Computed values

[DFT-HSE06] Hf₃VAl₂C₂ in P3m1: volume of the conventional unit cell (8 atoms) = 122.5 Å³
[PET-OMAD-S (machine-learned potential)] WGeSi in Pm: volume of the conventional unit cell (Z = 4) = 169.7 Å³
[DFT (LDA)] LiNiAl₂ in Fm3̄m: volume of the conventional unit cell = 191.4 Å³, number of atoms in the cell = 16
[DFT-r2SCAN] ordered Hf₀.₅Ti₀.₅O₂ in P2/c: volume of the conventional unit cell (12 atoms) = 125.1 Å³
[SOGGA] LaNiO₃ in Imma: volume of the conventional unit cell (Z = 4) = 216.7 Å³
[DFT-r2SCAN] V₃GeC in Cmcm: volume of the conventional unit cell = 237.8 Å³, number of formula units Z = 4
[DFT-r2SCAN] LuScB₄ in Pmmm: volume of the conventional unit cell = 63.55 Å³, number of atoms in the cell = 6
[AM05] ZrHf₂Ru₃ in P4/mmm: volume of the conventional unit cell = 99.74 Å³, number of formula units Z = 1
[DFT-r2SCAN] Al₄B₂O in Cm: volume of the conventional unit cell (Z = 4) = 423.7 Å³, volume per atom = 15.13 Å³
[DFT-r2SCAN] ScAuGa in P6̄m2: volume of the conventional unit cell (Z = 1) = 55.01 Å³, volume per atom = 18.34 Å³
[DFT-r2SCAN] ScZrSnN in P6̄m2: volume of the conventional unit cell (8 atoms) = 136.7 Å³
[MACE-MPA-0 (machine-learned potential)] BaSr₃O₃ in R3m: volume of the conventional unit cell (hexagonal axes, 21 atoms) = 608.5 Å³
[r2SCAN-L] SrSnH₆ in R3̄: volume of the conventional unit cell (hexagonal axes) = 270.3 Å³, number of formula units Z = 3
[DFT-HSE06] Cd₃Zn₃Te₄Se₂ in Cm: volume of the conventional unit cell (24 atoms) = 718.8 Å³
[r2SCAN0] Zr₈PdPt₇Sn₂Ge₂Si₄ in Cm: volume of the conventional unit cell (Z = 2) = 934.0 Å³, volume per atom = 19.46 Å³
[DFT (LDA)] TiAlO₃ in R3c: volume of the conventional unit cell (hexagonal axes) = 275.9 Å³, number of formula units Z = 6
[SG4] Ti₃Ni₃InGa₂ in Amm2: volume of the conventional unit cell = 255.1 Å³, number of formula units Z = 2, volume per atom = 14.17 Å³
[DFT-r2SCAN] Hf₅Al₂C₃ in R3̄m: volume of the conventional unit cell (hexagonal axes, Z = 3) = 473.0 Å³
[r2SCANh] SrHfO₃ in Pnma: volume of the conventional unit cell = 271.8 Å³, number of atoms in the cell = 20, volume per atom = 13.59 Å³
[DFT-r2SCAN] Sc2RuIr3Si4 in P-4m2: volume of the conventional unit cell (10 atoms) = 158.2 Å³, volume per atom = 15.82 Å³
[MACE-MPA-0 (machine-learned potential)] ZnP₄ in P4₁2₁2: volume of the conventional unit cell = 365.0 Å³, number of atoms in the cell = 20, volume per atom = 18.25 Å³
[MACE-MPA-0 (machine-learned potential)] MnPt₈ in I4/mmm: volume of the conventional unit cell = 277.8 Å³, number of formula units Z = 2
[DFT-HSE06] WRuNi₂ in P4/mmm: volume of the conventional unit cell = 49.40 Å³, number of formula units Z = 1
[DFT-PBEsol] InAlP₂ in P4̄m2: volume of the conventional unit cell = 91.01 Å³, number of formula units Z = 1
[DFT-r2SCAN] LiZnAs in P6₃mc: volume of the conventional unit cell = 99.42 Å³, number of atoms in the cell = 6
[vdW-DF3-opt2] NeAs₄XeO₆ in Cm: volume of the conventional unit cell (24 atoms) = 485.8 Å³
[DFT-r2SCAN] CsAgZrS₃ in Cmcm: volume of the conventional unit cell = 615.6 Å³, number of formula units Z = 4
[DFT-r2SCAN] ordered PtNiGe₀.₅Si₀.₅ in P4mm: volume of the conventional unit cell = 78.66 Å³, number of atoms in the cell = 6
[SevenNet-l3i5 (machine-learned potential)] TaPbSe₂ in P6₃/mmc: volume of the conventional unit cell = 198.6 Å³, number of formula units Z = 2
[SCAN] Pd₃P₂S₈ in P3̄m1: volume of the conventional unit cell = 310.4 Å³, number of formula units Z = 1
[MS2] GeSb₃ in R3̄m: volume of the conventional unit cell (hexagonal axes) = 640.8 Å³, number of atoms in the cell = 24
[DFT-HSE06] In₃Te₂S₂ in C2/m: volume of the conventional unit cell (14 atoms) = 372.9 Å³